Computed values

* Mg2InVO6 [No. 146]: r2SCAN hole polaron coupling constant (Froehlich alpha) 2.99, polaronic binding energy of a hole 232 meV, mean LO phonon frequency ωLO 75 meV
* La2MoO6 [No. 15]: r2SCAN hole polaron coupling constant (Froehlich alpha) 6.81, mean LO phonon frequency ωLO 58 meV
* calcium metavanadate [No. 12]: r2SCAN hole polaron coupling constant (Froehlich alpha) 5.39, polaronic binding energy of a hole 405 meV, mean LO phonon frequency ωLO 70 meV
* Ca2ZnMoO6 [No. 14]: r2SCAN hole polaron coupling constant (Froehlich alpha) 2.77, polaronic binding energy of a hole 205 meV, mean LO phonon frequency ωLO 71 meV